Calculated properties

[DFT-r2SCAN] Hf-Hg-Pb compound Hf₆HgPb₂ (P6̄2m, #189): cell volume V (9 atoms) = 201.9 Å³
[r2SCAN+rVV10] BaSiF₆ (R3̄m, #166): unit cell volume (hexagonal axes) = 307.2 Å³, number of atoms in the cell = 24
[DFT-HSE06] Mg₅ZnS₄Te₂ (P3m1, #156): unit cell volume (12 atoms) = 305.3 Å³
[DFT-PBEsol] Na3LiO2 (Pn-3m): volume of the conventional unit cell (12 atoms) = 154.0 Å³
[DFT-r2SCAN] Sr₂BiSbO₄BrCl (Pm, #6): unit cell volume = 222.5 Å³, number of formula units Z = 1, volume per atom = 22.25 Å³
[MACE-MPA-0 (machine-learned potential)] Y-Ir-Pd compound Y₂IrPd₃ (R3̄m, #166): unit cell volume (hexagonal axes) = 343.6 Å³, number of formula units Z = 3
[DFT-HSE06] MgZn₂Se₂Te (Cm, #8): conventional cell volume = 315.4 Å³, number of formula units Z = 2
[GFN1-xTB (tight binding)] ReNb2WSe8 (P-6m2): unit cell volume = 217.1 Å³, number of atoms in the cell = 12, volume per atom = 18.09 Å³
[rVV10] ordered Al₀.₂₅In₀.₇₅Se (P1, #1): volume of the conventional unit cell (8 atoms) = 219.4 Å³, volume per atom = 27.42 Å³
[PET-MAD-S 1.6+D3(BJ) (machine-learned potential)] BaS3 (Aea2): volume of the unit cell (16 atoms) = 447.4 Å³
[optB88-vdW] RuRhZnSn (F-43m): volume of the conventional unit cell (16 atoms) = 251.3 Å³
[WC] Ta2NbN3 (Ima2): cell volume V (24 atoms) = 271.7 Å³, volume per atom = 11.32 Å³
[LAK] Na₃AlP₂ (sodium aluminum phosphide) (Ibam, #72): unit cell volume (Z = 4) = 529.4 Å³, volume per atom = 22.06 Å³
[PET-OMAD-S+D3(BJ) (machine-learned potential)] In₂Ga₂TeS₅ (Cm, #8): volume of the unit cell (20 atoms) = 451.7 Å³, volume per atom = 22.59 Å³
[DFT-HSE06] BaCrO₄ (barium chromium oxide) (Cmcm, #63): unit cell volume (Z = 4) = 433.2 Å³
[DFT-r2SCAN] marcasite-type OsP₂: unit cell volume (Z = 2) = 88.68 Å³, volume per atom = 14.78 Å³
[r2SCAN+rVV10] C26H30I6N4S2 (P-1): cell volume V (Z = 1) = 831.0 Å³
[DFT-r2SCAN] La-Hf-Sc compound La₆Hf₂Sc (Immm, #71): volume of the conventional unit cell (18 atoms) = 561.9 Å³
[DFT-r2SCAN] Sc₂PdGe₂ (scandium palladium germanide) (P4/mbm, #127): unit cell volume (10 atoms) = 178.5 Å³
[r2SCAN+rVV10] Pt₂AsTe (R3m, #160): volume of the conventional unit cell (hexagonal axes) = 251.3 Å³, number of formula units Z = 3, volume per atom = 20.94 Å³
[HSE06+D3] GaAlSb₂ (gallium aluminum antimonide) (R3m, #160): volume of the conventional unit cell (hexagonal axes) = 334.6 Å³, number of formula units Z = 3
[RPBE] SnSi₃ (tin silicide) (R3m, #160): unit cell volume (hexagonal axes) = 292.9 Å³, number of formula units Z = 3
[DFT-r2SCAN] Ti₃Co₅B₂ (titanium cobalt boride) (P4/mbm, #127): cell volume (20 atoms) = 216.4 Å³, volume per atom = 10.82 Å³
[r2SCAN+rVV10] Th₂O₂NCl (Pmmn, #59): cell volume (Z = 2) = 202.6 Å³